DFT results

* Ir₂ZnIn (P4/mmm): r²SCAN volume of the conventional unit cell (Z = 1) 60.40 Å³
* MnFeGaBi (Pmn2₁): GGA-PBEsol cell volume (8 atoms) 131.3 Å³
* AuGaO₂ (P6₃/mmc): HSE conventional cell volume (8 atoms) 96.32 Å³
* rutile-type FeF₂: GGA-PBE unit cell volume (6 atoms) 75.15 Å³
* CsTlZnB2O5 (P-1): r²SCAN unit cell volume (Z = 2) 328.4 Å³
* Ba₂SrWO₆ (C2/m): HSE conventional cell volume (Z = 2) 315.3 Å³, volume per atom 15.77 Å³
* SrZnGeO₄ (I4̄): r²SCAN volume of the conventional unit cell 201.3 Å³, number of formula units Z 2, volume per atom 14.38 Å³
* Au₂Ge (I4₁/amd): r2SCAN+SOC unit cell volume (12 atoms) 233.6 Å³
* Hf₄Zr₃ScAl₁₂ (P1): r²SCAN volume of the unit cell 365.9 Å³, number of atoms in the cell 20, volume per atom 18.30 Å³
* MnFeCo₆ (P4/mmm): SevenNet-l3i5 (machine-learned potential) unit cell volume (8 atoms) 85.87 Å³
* HfTi₄C₂N₃ (C2/m): PET-OMAD-S (machine-learned potential) unit-cell volume 200.3 Å³, number of formula units Z 2
* NaCrSe₂ (R3̄m): GGA-PBE conventional cell volume (hexagonal axes, 12 atoms) 253.2 Å³, volume per atom 21.10 Å³